Simulation summary

monoclinic HfGe3O8 in C2/m
functional: PET-OMAD-S+D3(BJ) (machine-learned potential)
unit-cell volume (24 atoms): 240.2 Å³

tetragonal Sn2InCa in P4/mmm
functional: r2SCAN meta-GGA
unit-cell volume (4 atoms): 105.3 Å³
volume per atom: 26.33 Å³

MnP-type NiSi
functional: PET-OMAD-S (machine-learned potential)
unit-cell volume: 94.61 Å³
number of formula units Z: 4

cubic Pd2SiO4 in Fd-3m
functional: GGA-PBEsol
unit-cell volume: 608.0 Å³
number of formula units Z: 8
volume per atom: 10.86 Å³

tetragonal Au4HfSc5 in P4/mmm
functional: PET-OMat-S (machine-learned potential)
unit-cell volume: 203.9 Å³
number of formula units Z: 1

tetragonal CdAgSeF in P4/nmm
functional: r2SCAN meta-GGA
unit-cell volume: 141.4 Å³
number of formula units Z: 2

rhombohedral Cd3MgSe4 in R3m
functional: GGA-PBEsol
unit-cell volume (hexagonal axes): 663.0 Å³
number of formula units Z: 3

chalcopyrite MgSiN2
functional: SCAN
unit-cell volume: 167.9 Å³
number of atoms in the cell: 16

trigonal WNbSe3Te in P3m1
functional: r²SCAN+rVV10
unit-cell volume: 136.0 Å³
number of atoms in the cell: 6
volume per atom: 22.67 Å³

Sr2Cu4GaGe3 in P-4m2
functional: r2SCAN meta-GGA
unit-cell volume (10 atoms): 183.6 Å³

orthorhombic WLaN3 in Pmc2_1
functional: GGA-PBEsol
unit-cell volume: 126.9 Å³
number of atoms in the cell: 10

monoclinic Bi3GaAg3Sc in Cm
functional: r²SCAN+rVV10
unit-cell volume (160 atoms): 3862 Å³
volume per atom: 24.14 Å³

tetragonal Cu3Sc2Y in P4/mmm
functional: r2SCAN meta-GGA
unit-cell volume: 108.8 Å³
number of atoms in the cell: 6
volume per atom: 18.14 Å³

Ho-211 (CuHo2BaO5)
functional: PBE0
unit-cell volume: 484.6 Å³
number of atoms in the cell: 36

V3CoP4O16 in Pm
functional: PBE+U
unit-cell volume (Z = 1): 288.0 Å³

tetragonal CdPdY2 in P4/mmm
functional: GGA-PBEsol
unit-cell volume (4 atoms): 91.58 Å³

monoclinic Tl3La3S3TeSe2 in Cm
functional: r²SCAN+SOC
unit-cell volume: 765.0 Å³
number of atoms in the cell: 24
volume per atom: 31.88 Å³

MgLaYO4 in I4mm
functional: WC
unit-cell volume: 176.8 Å³
number of formula units Z: 2

rhombohedral PbGeTeSe in R3m
functional: r²SCAN+rVV10
unit-cell volume (hexagonal axes): 341.3 Å³
number of atoms in the cell: 12
volume per atom: 28.44 Å³

trigonal RhMgF6 in P312
functional: r2SCAN meta-GGA
unit-cell volume: 92.88 Å³
number of atoms in the cell: 8
volume per atom: 11.61 Å³

Pt2AgGa in P4/mmm
functional: r2SCAN meta-GGA
unit-cell volume (Z = 1): 61.69 Å³

HfSiGe in F222
functional: SevenNet-0 (machine-learned potential)
unit-cell volume: 405.5 Å³
number of atoms in the cell: 24

CsCl-type TlI in Pm-3m
functional: vdW-DF-cx
unit-cell volume: 71.72 Å³
number of formula units Z: 1

tetragonal Au8Zr in I4/mmm
functional: r2SCAN meta-GGA
unit-cell volume: 324.9 Å³
number of formula units Z: 2

MgRh2In in Fm-3m
functional: r2SCAN meta-GGA
unit-cell volume: 249.2 Å³
number of atoms in the cell: 16
volume per atom: 15.57 Å³

orthorhombic IrY3 in Cmcm
functional: r2SCAN meta-GGA
unit-cell volume: 435.1 Å³
number of formula units Z: 4

cubic AlAgC4N4 in P-43m
functional: vdW-DF3-opt2
unit-cell volume: 233.5 Å³
number of formula units Z: 1
volume per atom: 23.35 Å³

HfSSe in P3m1
functional: r²SCAN+rVV10
unit-cell volume: 71.20 Å³
number of formula units Z: 1
volume per atom: 23.73 Å³

trigonal ordered In0.25Al0.75P0.25As0.75 in P3m1
functional: r2SCAN meta-GGA
unit-cell volume (8 atoms): 188.5 Å³

tetragonal AlAgHg2S4 in I-42m
functional: GGA-PBEsol
unit-cell volume: 367.8 Å³
number of atoms in the cell: 16

rhombohedral Pt2TiS3Se3 in R3
functional: r²SCAN+rVV10
unit-cell volume (hexagonal axes, 27 atoms): 565.7 Å³

hexagonal SrBa2I6 in P-62m
functional: r²SCAN+rVV10
unit-cell volume (9 atoms): 358.1 Å³
volume per atom: 39.79 Å³